Calculated properties

C2H12F4N2O2V [P21, no. 4]; r2SCAN+U+rVV10; Js 0.064 T
HgPuV2O8 [C2/m]; r2SCAN+U; Js 0.23 T